Crystal; Symmetry; Case; Theory; Remark; Result
AgMoF6; P-1; (1-11) surface, F-terminated, with 2 F beneath, from the bulk band edges; r2SCAN+U; -; surface electron affinity (EA) 5.83 eV
Hf2InN; R3m; neutral N interstitial, 28-atom cell; DFT-r2SCAN; -; DOS within ~0.4 eV of EF 0.364 states/eV per atom
F-43m InAs(111)A on R3m Sb2TeSe2(0001); -; -; r2SCAN+rVV10; -; "W_sep 0.41 J/m2; minimum atom–atom distance between film and substrate 3.22 Å"
Mg2VO3; P-3m1; temperature: 300, mass of: V, mass: 58.7; Boltzmann equation in r2SCAN, with V's mass set to 58.7; without scattering by spins; "orientation-averaged phonon thermal conductivity at 300 K from the Boltzmann transport equation using r²SCAN and a modified mass for one element 25.83 W/m·K; lattice thermal conductivity along the most conductive direction at 300 K (BTE, r2SCAN, atomic mass of one element changed) 27.55 W/m·K; lattice thermal conductivity along the least conductive direction at 300 K (BTE, r2SCAN, one element's atomic mass modified) 22.37 W/m·K; lattice thermal conductivity anisotropy κ_max/κ_min at 300 K with one element's mass changed (BTE, r2SCAN) 1.23; direction-averaged κL at 300 K without isotope scattering (r2SCAN phonon BTE, modified atomic mass for one element) 27.75 W/m·K; r2SCAN phonon thermal conductivity in the a direction at 300 K from Boltzmann transport theory with one element's mass artificially altered 27.55 W/m·K"
Ca3Au3Sn2; Cmcm; -; DFT-r2SCAN; -; "Vzz(Sn) 10.8 ×10²¹ V/m²; η of the EFG at Sn 0.17"
Ag2InGaSeTe3; P1; at p = 2 GPa; DFT-PBEsol; -; min. optical phonon freq. at Γ (imag. as negative) 20.42 cm⁻¹
WCoPt2; I4/mmm; -; DFT-r2SCAN; -; ρλ along the worst axis 18.2 ×10⁻¹⁶ Ω m²
Zr2Ti3CrN6; P-1; substitutional lead impurity at the zirconium site, 1 out of 4; DFT-PBEsol; -; "DOS within ~0.4 eV of EF 0.394 states/eV per atom; spin polarization near EF -5.55 %; net spin magnetisation per cell 2.598 μ_B; maximum spin magnetic moment on a single atom 1.596 μ_B"
NbReS4; R3m; -; rev-vdW-DF2; -; DOS within ~0.2 eV of EF 0.677 states/eV per atom
Mn3PdO8; R-3m; -; r2SCAN+U+rVV10; -; Mn atomic magnetic moment μ(Mn) 2.72 μ_B
MgHf5; P-62m; -; DFT-r2SCAN; -; "Drude plasma energy ħΩ_p 2.40 eV; square root of the mean-square Fermi velocity 2.76 ×10⁵ m/s; resistivity–mean free path product (ρλ) 25.3 ×10⁻¹⁶ Ω m²; ħω_p,min 2.08 eV; Drude plasma energy (maximum over directions) 2.92 eV; resistivity–mean free path product along the best axis 17.8 ×10⁻¹⁶ Ω m²"
SrCdOSe; P63mc; -; DFT-r2SCAN; -; mean atomic volume 23.1 Å³/atom
Sn2MnTe4; C2/m; (100) surface, 13.5 Å film; DFT-PBEsol; -; work function Φ 4.42 eV
ZnBe2Se3; Cc; -; DFT-r2SCAN; -; "single-axis rms displacement u_rms (Zn, 0 K) 0.046 Å; single-axis rms displacement u_rms (Be, 0 K) 0.068 Å; single-axis rms displacement u_rms (Se, 0 K) 0.039 Å"
spinel MgTi2S4; Fd-3m; -; DFT-r2SCAN; -; "mass density 2.97 g cm⁻³; E_hull (compound itself excluded from the hull) 66 meV atom⁻¹; energy of cohesion 4.86 eV/atom; density of states at the Fermi level 0.59 per eV per atom"
Ti2N(111) (P42/mnm) on top of CdS(110) (F-43m); -; -; r2SCAN+rVV10; this method failed a lab check: work of separation; W_sep 2.43 J/m2